HSE06 predicts that As2OSeS (#1) (remark: doubtful: the cells may differ in a second way, such as a distortion that only some of them made, so their differences needn't come from the stated change) has a volume of the conventional unit cell (Z = 2) of 240.8 Å³. LDA gives Ga2Al2PAs3 (R3m) a unit cell volume (hexagonal axes) of 519.0 Å³ and a number of formula units Z of 3. r2SCAN gives double perovskite Ca2ScOsO6 a cell volume of 238.4 Å³, a number of atoms in the cell of 20 and a volume per atom of 11.92 Å³. r2SCAN+U gives W2Mo2N3F9 (P1) a cell volume V (16 atoms) of 247.2 Å³ and a volume per atom of 15.45 Å³.